Compound	Space group	Functional	Absorption coefficient at 589 nm from direct transitions [per μm]	Maximum theoretical PV efficiency for a 0.5-micrometer-thick absorber (direct absorption only) [%]
cubic Cs₄Ca₃PuCl₁₂	Im3̄m, cubic	r2SCAN+rVV10 shifted to the HSE06 gap	3.5	26.1